First-principles data

compound  space group  theory  shear modulus [GPa]  Young's modulus [GPa]  Poisson ratio  density [g/cm³]  hydrostatic bulk modulus [GPa]  universal anisotropy index
C12H8CdI2N4O  P2_1  r2SCAN+rVV10  4.0  10.8  0.36  2.49  12.2  6.1